Simulation summary

## hexagonal cadmium telluride, +2.4% shear strain between [11-20] and [1-100]
rSCAN results
hole effective mass (harmonic mean over directions): 0.243 mₑ
strain energy Es: 0.827 meV atom⁻¹
τ: 0.318 GPa
observed: unstrained CdTe (zincblende, F-43m): hole mass = 0.63 m_e (300 K)